Computed values

Q: What does r2SCAN+rVV10 give for CaPbTe2 (space group P4/mmm, #123)?
A: The magnetic moment is 0.00 μ_B/atom.

Q: What does r2SCAN+D4 give for Zr2TiO3S3 (space group P31m)?
A: The magnetic moment is 0.00 μ_B/atom.

Task: estimate the r2SCAN+rVV10 result for NiAs-type beryllium telluride.
Answer: magnetic moment 0.00 μ_B/atom

Task: estimate the PBEsol result for ZrW2B4 (space group Immm, #71).
Answer: magnetic moment 0.00 μ_B/atom

Task: estimate the r2SCAN+rVV10 result for NaAuSc2O4 (space group P-3m1, #164).
Answer: magnetic moment 0.00 μ_B/atom

Task: estimate the r²SCAN result for BaZn5 (space group P6/mmm, #191).
Answer: magnetic moment 0.00 μ_B/atom

Q: What does r²SCAN give for C15 CaNi2 (space group Fd-3m) (remark: the magnetic order is undecided)?
A: The magnetic moment is 0.13 μ_B/atom.

Q: What does r2SCAN+rVV10 give for PbHgSnTe3 (space group R3m, #160)?
A: The magnetic moment is 0.00 μ_B/atom.

Q: What does r²SCAN give for CeAu2Sn (space group Fm-3m)?
A: The magnetic moment is 0.00 μ_B/atom.

Task: estimate the HSE06+D3 result for TlIrO2 (space group R-3m, #166).
Answer: magnetic moment 0.00 μ_B/atom

Q: What does r2SCAN+rVV10 give for SnP2O4F5 (space group I4/m, #87)?
A: The magnetic moment is 0.00 μ_B/atom.

Task: estimate the PBE result for LaPd3O4 (space group Pm-3n).
Answer: magnetic moment 0.00 μ_B/atom

Task: estimate the r²SCAN result for ErGaO3 (space group P63cm) (remark: 4f moments left out).
Answer: magnetic moment 0.00 μ_B/atom

Q: What does r²SCAN give for RbNaTa2O6 (space group P4/mmm, #123)?
A: The magnetic moment is 0.00 μ_B/atom.

Task: estimate the r2SCAN+rVV10 result for KMnO2 (space group Pmn21).
Answer: magnetic moment 0.00 μ_B/atom

Task: estimate the r2SCAN+rVV10 result for PtGa2Te4 (space group I4/m).
Answer: magnetic moment 0.00 μ_B/atom

Task: estimate the HSEsol result for K2AgTaSe4 (space group Fddd, #70).
Answer: magnetic moment 0.00 μ_B/atom

Task: estimate the r2SCAN+U result for vanadium(II) fluoride (space group P21212, #18) (remark: the magnetic order is undecided).
Answer: magnetic moment 0.00 μ_B/atom

Task: estimate the PBE result for CaPd2Tl (space group P63/mmc, #194).
Answer: magnetic moment 0.00 μ_B/atom

Task: estimate the r²SCAN result for MoIrPt (space group Pnma).
Answer: magnetic moment 0.00 μ_B/atom

Task: estimate the r2SCAN+rVV10 result for Hg3OCl (space group P-1).
Answer: magnetic moment 0.00 μ_B/atom

Q: What does r2SCAN+rVV10 give for Cs2AgHgF6 (space group I4/mmm, #139)?
A: The magnetic moment is 0.00 μ_B/atom.

Q: What does r2SCAN+rVV10 give for Zn(OH)2 (space group P21)?
A: The magnetic moment is 0.00 μ_B/atom.

Task: estimate the r²SCAN result for Na3Ga5S6 (space group C2/m, #12).
Answer: magnetic moment 0.00 μ_B/atom